Computed values

Compound  Symmetry  Method  Result
InCd$_{2}$Ca$_{3}$  Cmmm  DFT-r2SCAN  ⟨V$_{Bader}$⟩(Ca) 15.8 Å^3; ⟨V$_{Bader}$⟩(Cd) 39.0 Å^3; ⟨V$_{Bader}$⟩(In) 42.2 Å^3
Cu(NO3)2  Pmn21  DFT-r2SCAN  ⟨V$_{Bader}$⟩(Cu) 10.2 Å^3; ⟨V$_{Bader}$⟩(N) 5.9 Å^3; ⟨V$_{Bader}$⟩(O) 14.5 Å^3
VSnSb  Fddd  DFT-r2SCAN  ⟨V$_{Bader}$⟩(V) 12.3 Å^3; ⟨V$_{Bader}$⟩(Sn) 23.7 Å^3; ⟨V$_{Bader}$⟩(Sb) 25.1 Å^3
La2NiAuN  P4/mmm  DFT-r2SCAN  ⟨V$_{Bader}$⟩(La) 21.4 Å^3; ⟨V$_{Bader}$⟩(Ni) 16.4 Å^3; ⟨V$_{Bader}$⟩(Au) 30.5 Å^3; ⟨V$_{Bader}$⟩(N) 12.5 Å^3
CoZnGe$_{2}$O$_{6}$  P-1  r2SCAN+U  ⟨V$_{Bader}$⟩(Zn) 9.1 Å^3; ⟨V$_{Bader}$⟩(Co) 9.0 Å^3; ⟨V$_{Bader}$⟩(Ge) 7.8 Å^3; ⟨V$_{Bader}$⟩(O) 13.0 Å^3
AuPd$_{3}$La$_{2}$  Fmmm  DFT-r2SCAN  ⟨V$_{Bader}$⟩(La) 21.6 Å^3; ⟨V$_{Bader}$⟩(Pd) 23.2 Å^3; ⟨V$_{Bader}$⟩(Au) 25.7 Å^3
Ti$_{2}$LaSr$_{2}$O$_{7}$  Cm  r2SCAN+U  ⟨V$_{Bader}$⟩(Sr) 16.1 Å^3; ⟨V$_{Bader}$⟩(La) 18.6 Å^3; ⟨V$_{Bader}$⟩(Ti) 7.1 Å^3; ⟨V$_{Bader}$⟩(O) 13.3 Å^3
Co$_{4}$MgB$_{4}$  Cmme  DFT-r2SCAN  ⟨V$_{Bader}$⟩(Mg) 5.8 Å^3; ⟨V$_{Bader}$⟩(Co) 10.9 Å^3; ⟨V$_{Bader}$⟩(B) 9.1 Å^3